DFT results

compound	symmetry	case	functional	remark	result
Zr6AuSn	Pm-3, No. 200	-	r2SCAN	-	computed band gap 0.00 eV
CdAsP	I2_12_12_1, No. 24	-	r2SCAN+rVV10	-	density 5.17 g/cm³; energy above competing phases 24 meV/atom; cohesive energy 2.78 eV/atom
MgAcGeBr	R-3m	at 0.5 GPa	HSE06+D3(BJ)	-	computed band gap 1.33 eV
ZrPd2Ga	Fm-3m, No. 225	-	PET-OMat-S (machine-learned potential)	without LO-TO splitting	highest zone-center phonon 169 cm-1
MnPS3 (manganese phosphorus trisulfide)	C2/m, No. 12	at 300 K	r2SCAN+rVV10	-	frequency below which heat is carried (50%) 48 cm-1; frequency below which heat is carried (90%) 104 cm-1
V1−xFex (x = 0.5)	Im-3m, No. 229	random solid solution	r2SCAN	-	volume 12.3 Å³/atom
Gd4Ga2O9	P2_1/c, No. 14	-	HSE06	the magnetic order is undecided	largest atomic moment 6.87 μB; magnetisation 0.00 T; lead of parallel spins over the best other order -2 meV per magnetic atom
AuAlS2	R-3m, No. 166	free holes	HSE06 + SOC	-	Seebeck coefficient at 600 K (doping 1e+18 per cm³) 733 μV/K; Seebeck coefficient at 600 K (doping 1e+19 per cm³) 535 μV/K; Seebeck coefficient at 600 K (doping 1e+20 per cm³) 340 μV/K; Seebeck coefficient at 600 K (doping 1e+21 per cm³) 170 μV/K
Sc4Pt5Cu	P4/mmm	-	r2SCAN	-	states at Fermi level with spin-orbit coupling 0.35 per eV per atom; cohesive energy with spin-orbit coupling 5.68 eV/atom
NaCaSiO3(OH)	P2_1, No. 4	oxygen self-interstitial (O_i)	r2SCAN with HSE06 band edges	further charges may be stable	zero phonon line (hole capture at charge -1) 3.29 eV; relaxation energy (hole capture at charge -1) 3.02 eV
Li2GeO3 (lithium metagermanate)	Cmc2_1, No. 36	-	r2SCAN	-	electron mass (along c) 0.48 m_e; electron mass (along b) 0.57 m_e; electron mass (along a) 0.59 m_e
GeSi5	R32, No. 155	(10-11) surface, 11.1 Å film, hydrogen-capped	r2SCAN	-	surface energy relative to the bulk and H2 molecules 0.289 J/m²
BaMgPd2Zn2	P-3m1	+1% biaxial strain in the (11-20) plane	LDA	-	volume 20.3 Å³/atom
Ca2Ni7InP3	I-4m2, No. 119	-	r2SCAN	-	plasma frequency 3.01 eV; rms Fermi velocity 2.99 ×10⁵ m/s; resistivity times mean free path 17.7 ×10⁻¹⁶ Ω m²; lowest plasma frequency 1.19 eV; highest plasma frequency 3.59 eV; resistivity times mean free path along best axis 12.4 ×10⁻¹⁶ Ω m²
AlSn on amorphous Al2O3	-	-	r2SCAN with HSE06 band edges	a learned potential made the glass; doubtful	hole barrier 4.427 eV
Na2SrThS4	P2/m, No. 10	-	r2SCAN+rVV10	-	mean Bader basin volume (Na) 9.7 Å³; mean Bader basin volume (Sr) 18.2 Å³; mean Bader basin volume (Th) 21.0 Å³; mean Bader basin volume (S) 35.1 Å³
CuFeRh2O5	P6_3/mmc, No. 194	-	r2SCAN+U+rVV10	-	volume 11.2 Å³/atom
FrLu3F10	P3m1	-	HSE06	-	computed least direct gap 8.90 eV; computed band gap with spin-orbit coupling 8.63 eV; computed least direct gap with spin-orbit coupling 8.73 eV
YScCTe	P-3m1	-	LDA	-	density of states within about 0.2 eV of the Fermi level 0.265 states/eV per atom
chalcopyrite silver gallium telluride	-	-	derived from AMSET without the carriers' screening of phonons (r2SCAN's bands fitted to HSE06's, with spin-orbit coupling), and from the phonons' Boltzmann equation (r2SCAN)	-	peak figure of merit with holes at 600 K for the lattice scaled from 300 K 0.76
CeY2NpO8	Pmmm, No. 47	-	r2SCAN	-	hole mass (along a) 4.0 m_e; hole mass (along b) 17 m_e
Hf4MoS	C2/m	-	r2SCAN	-	formation energy -0.57 eV/atom
Y5Bi4P	I4/m, No. 87	-	r2SCAN+rVV10	-	wavelength (dip in reflectance) 430 nm; reflectance (dip in reflectance) 39 %
W3Mn3C	Fd-3m	-	r2SCAN	-	largest atomic moment 2.90 μB; magnetisation 0.40 T; size of the spin polarisation at Fermi level 10 %
RbGa2P5O16	Pc	-	r2SCAN	-	elastic constant (C46) -3.7 GPa
RuNi7Ge4	P-3m1, No. 164	-	r2SCAN+rVV10	-	formation energy -0.24 eV/atom
BaTe3O7	P2_1/c, No. 14	-	r2SCAN	-	formation energy -1.56 eV/atom
CeAg2UO2Te2	P4mm, No. 99	-	r2SCAN	-	magnetic moment 0.50 μB/atom
GdVO4 (gadolinium vanadate)	P4/nbm, No. 125	-	MACE-MPA-0+D3(BJ) (machine-learned potential)	-	lowest optical phonon at the zone centre (negative if imaginary) 94.70 cm⁻¹
NaIO3 (sodium iodate)	Pnma, No. 62	-	r2SCAN	-	hole mass (along a) 1.8 m_e; hole mass (along c) 2.1 m_e; hole mass (along b) 4.9 m_e
film of crystalline HfTiC2 on amorphous Al2O3, interfacial oxygen 4.5 nm⁻²	-	-	r2SCAN	a learned potential made the glass; this method failed its lab check	effective work function 3.641 eV
Na3Sr2WO6	C2/m, No. 12	-	r2SCAN+U	-	mean spins with what they induce (W) 1 μB